We ran r²SCAN + SOC on Nb2O3 (R-3) (remark: The undoped crystal's own electrons and holes change the coefficient by 10 μV/K or more up to 10¹⁸ per cm³ at 300 K, up to 10²⁰ at 600 K and up to 10²⁰ at 900 K, and the second set's often at heavier doping and lower temperature too. Those values hang on the gap, and on giving electrons and holes the same relaxation time. r2SCAN usually makes a gap too narrow. HSE06 gives these bands a gap of 0.49 eV) and found that its intrinsic Seebeck coefficient at 300 K with DOS scattering is 400 μV/K, its intrinsic Seebeck coefficient at 600 K with DOS scattering is 207 μV/K and its intrinsic Seebeck coefficient at 900 K with DOS scattering is 142 μV/K. We ran HSE06 + SOC on Ga3Ru (#136) and found that its intrinsic Seebeck coefficient at 600 K with DOS scattering is 442 μV/K and its intrinsic Seebeck coefficient at 900 K with DOS scattering is 348 μV/K. We ran r²SCAN + SOC on Ag3PS4 (Pmn21) and found that its intrinsic Seebeck coefficient at 900 K with DOS scattering is -850 μV/K. We ran HSE06 + SOC on Be2Ge2AsP3 (#5) and found that its intrinsic Seebeck coefficient at 900 K with DOS scattering is 12 μV/K. We ran r²SCAN + SOC on FeGeS (#14) (remark: The undoped crystal's own electrons and holes change the coefficient by 10 μV/K or more up to 10¹⁹ per cm³ at 600 K and up to 10²⁰ at 900 K, and the second set's often at heavier doping and lower temperature too. Those values, of which some even have their sign reversed, hang on the gap, and on giving electrons and holes the same relaxation time. r2SCAN usually makes a gap too narrow) and found that its intrinsic Seebeck coefficient at 300 K with DOS scattering is -782 μV/K, its intrinsic Seebeck coefficient at 600 K with DOS scattering is -422 μV/K and its intrinsic Seebeck coefficient at 900 K with DOS scattering is -288 μV/K. When Ni4TiZr2Sb4 (#121) is calculated with r²SCAN + SOC (remark: The undoped crystal's own electrons and holes change the coefficient by 10 μV/K or more up to 10¹⁸ per cm³ at 600 K and up to 10¹⁹ at 900 K, and the second set's often at heavier doping and lower temperature too. Those values, of which some even have their sign reversed, hang on the gap, and on giving electrons and holes the same relaxation time. HSE06 gives these bands a gap of 0.69 eV), the intrinsic Seebeck coefficient at 300 K with DOS scattering is 142 μV/K, the intrinsic Seebeck coefficient at 600 K with DOS scattering is 108 μV/K and the intrinsic Seebeck coefficient at 900 K with DOS scattering is 14 μV/K. When PdPbO2 (#74) is calculated with HSE06 + SOC, the intrinsic Seebeck coefficient at 600 K with DOS scattering is 716 μV/K and the intrinsic Seebeck coefficient at 900 K with DOS scattering is 495 μV/K. When bulk Janus 3R-MoSeS is calculated with r²SCAN + SOC (remark: The undoped crystal's own electrons and holes change the coefficient by 10 μV/K or more up to 10¹⁸ per cm³ at 900 K, and the second set's often at heavier doping and lower temperature too. Those values hang on the gap, and on giving electrons and holes the same relaxation time. r2SCAN usually makes a gap too narrow. HSE06 gives these bands a gap of 1.34 eV), the intrinsic Seebeck coefficient at 600 K with DOS scattering is 590 μV/K and the intrinsic Seebeck coefficient at 900 K with DOS scattering is 445 μV/K. We ran HSE06 + SOC on monoclinic Ag2CO3 and found that its intrinsic Seebeck coefficient at 900 K with DOS scattering is -891 μV/K. When CuPt-ordered GaInAs2 is calculated with HSE06 + SOC, the intrinsic Seebeck coefficient at 300 K with DOS scattering is -648 μV/K, the intrinsic Seebeck coefficient at 600 K with DOS scattering is -318 μV/K and the intrinsic Seebeck coefficient at 900 K with DOS scattering is -207 μV/K. When sulvanite-type NbCu3Te4 is calculated with r²SCAN + SOC (remark: The undoped crystal's own electrons and holes change the coefficient by 10 μV/K or more up to 10¹⁸ per cm³ at 900 K, and the second set's often at heavier doping and lower temperature too. Those values hang on the gap, and on giving electrons and holes the same relaxation time. r2SCAN usually makes a gap too narrow. HSE06 gives these bands a gap of 1.41 eV), the intrinsic Seebeck coefficient at 600 K with DOS scattering is 744 μV/K and the intrinsic Seebeck coefficient at 900 K with DOS scattering is 494 μV/K. When InZnAsSe (#160) is calculated with HSE06 + SOC, the intrinsic Seebeck coefficient at 600 K with DOS scattering is -753 μV/K and the intrinsic Seebeck coefficient at 900 K with DOS scattering is -509 μV/K. We ran r²SCAN + SOC on LiSbS2 (#15) (remark: The undoped crystal's own electrons and holes change the coefficient by 10 μV/K or more up to 10¹⁸ per cm³ at 600 K and up to 10¹⁹ at 900 K, and the second set's often at heavier doping and lower temperature too. Those values hang on the gap, and on giving electrons and holes the same relaxation time. r2SCAN usually makes a gap too narrow. HSE06 gives these bands a gap of 0.92 eV) and found that its intrinsic Seebeck coefficient at 300 K with DOS scattering is 822 μV/K, its intrinsic Seebeck coefficient at 600 K with DOS scattering is 422 μV/K and its intrinsic Seebeck coefficient at 900 K with DOS scattering is 273 μV/K. We ran HSE06 + SOC on AlSr2SiP (#11) and found that its intrinsic Seebeck coefficient at 600 K with DOS scattering is 505 μV/K and its intrinsic Seebeck coefficient at 900 K with DOS scattering is 337 μV/K. We ran r²SCAN + SOC on CuSrP (#194) (remark: The undoped crystal's own electrons and holes change the coefficient by 10 μV/K or more up to 10²⁰ per cm³ at 300 K, up to 10²⁰ at 600 K and up to 10²⁰ at 900 K, and the second set's often at heavier doping and lower temperature too. Those values hang on the overlap, and on giving electrons and holes the same relaxation time. r2SCAN can close a real gap. HSE06 gives these bands a gap of 0.35 eV) and found that its intrinsic Seebeck coefficient at 300 K with DOS scattering is 80 μV/K, its intrinsic Seebeck coefficient at 600 K with DOS scattering is 74 μV/K and its intrinsic Seebeck coefficient at 900 K with DOS scattering is 67 μV/K. We ran r²SCAN + SOC on Sr4Bi2S (Cmce) (remark: The undoped crystal's own electrons and holes change the coefficient by 10 μV/K or more up to 10¹⁸ per cm³ at 900 K, and the second set's often at heavier doping and lower temperature too. Those values hang on the gap, and on giving electrons and holes the same relaxation time. r2SCAN usually makes a gap too narrow. HSE06 gives these bands a gap of 0.62 eV) and found that its intrinsic Seebeck coefficient at 600 K with DOS scattering is -535 μV/K and its intrinsic Seebeck coefficient at 900 K with DOS scattering is -362 μV/K. When Cu2Bi2O2TeSe (#99) is calculated with r²SCAN + SOC (remark: The undoped crystal's own electrons and holes change the coefficient by 10 μV/K or more up to 10²⁰ per cm³ at 300 K, up to 10²⁰ at 600 K and up to 10²¹ at 900 K, and the second set's often at heavier doping and lower temperature too. Those values, of which some even have their sign reversed, hang on the gap, and on giving electrons and holes the same relaxation time. r2SCAN can close a real gap. HSE06 gives these bands a gap of 0.24 eV), the intrinsic Seebeck coefficient at 600 K with DOS scattering is -78 μV/K and the intrinsic Seebeck coefficient at 900 K with DOS scattering is -61 μV/K. We ran HSE06 + SOC on Ag2BaGeSe2S2 (#5) and found that its intrinsic Seebeck coefficient at 600 K with DOS scattering is -100 μV/K and its intrinsic Seebeck coefficient at 900 K with DOS scattering is 25 μV/K. We ran r²SCAN + SOC on Cu2CdSnSeS3 (Cm) (remark: The undoped crystal's own electrons and holes change the coefficient by 10 μV/K or more up to 10¹⁸ per cm³ at 300 K, up to 10¹⁹ at 600 K and up to 10²⁰ at 900 K, and the second set's often at heavier doping and lower temperature too. Those values, of which some even have their sign reversed, hang on the gap, and on giving electrons and holes the same relaxation time. r2SCAN usually makes a gap too narrow. HSE06 gives these bands a gap of 0.97 eV) and found that its intrinsic Seebeck coefficient at 300 K with DOS scattering is -311 μV/K, its intrinsic Seebeck coefficient at 600 K with DOS scattering is -140 μV/K and its intrinsic Seebeck coefficient at 900 K with DOS scattering is -93 μV/K. We ran r²SCAN + SOC on Ag2SrGeSe2S2 (#5) (remark: The undoped crystal's own electrons and holes change the coefficient by 10 μV/K or more up to 10¹⁸ per cm³ at 900 K, and the second set's often at heavier doping and lower temperature too. Those values hang on the gap, and on giving electrons and holes the same relaxation time. r2SCAN usually makes a gap too narrow. HSE06 gives these bands a gap of 1.09 eV) and found that its intrinsic Seebeck coefficient at 300 K with DOS scattering is -508 μV/K, its intrinsic Seebeck coefficient at 600 K with DOS scattering is -134 μV/K and its intrinsic Seebeck coefficient at 900 K with DOS scattering is -16 μV/K. When MgCu2GeTe4 (#121) is calculated with r²SCAN + SOC (remark: The undoped crystal's own electrons and holes change the coefficient by 10 μV/K or more up to 10¹⁸ per cm³ at 300 K, up to 10¹⁹ at 600 K and up to 10²⁰ at 900 K, and the second set's often at heavier doping and lower temperature too. Those values hang on the gap, and on giving electrons and holes the same relaxation time. r2SCAN usually makes a gap too narrow. HSE06 gives these bands a gap of 0.71 eV), the intrinsic Seebeck coefficient at 300 K with DOS scattering is -99 μV/K, the intrinsic Seebeck coefficient at 600 K with DOS scattering is -49 μV/K and the intrinsic Seebeck coefficient at 900 K with DOS scattering is -9 μV/K. We ran DFT-HSE06 on Tb2O2Te (#139) and found that its intrinsic Seebeck coefficient at 900 K with DOS scattering is 466 μV/K. We ran DFT-HSE06 on β′-As2Te3 and found that its intrinsic Seebeck coefficient at 300 K with DOS scattering is -939 μV/K, its intrinsic Seebeck coefficient at 600 K with DOS scattering is -443 μV/K and its intrinsic Seebeck coefficient at 900 K with DOS scattering is -263 μV/K. We ran r²SCAN + SOC on AlGaCu2S4 (#121) and found that its intrinsic Seebeck coefficient at 900 K with DOS scattering is -710 μV/K.